We ran HSE06 hybrid DFT on a neutral Cd vacancy (site 4 of 4) in Cd4ZnTe5 (space group Cm) (30-atom cell) and found that its calculated widest gap near the Fermi level is 1.599 eV and its calculated gap between filled and empty levels is 0.000 eV. Experimentally, Cd0.8Zn0.2Te (alloy, F-43m) has an optical gap of 1.57 eV (300 K, transmission cut-on energy, optical transmission).
When a neutral S-on-Pb antisite in MgPb2S3 (space group Immm) (30-atom cell) is calculated with HSE06 hybrid DFT, the calculated widest gap near the Fermi level is 1.230 eV and the calculated gap between filled and empty levels is 0.000 eV.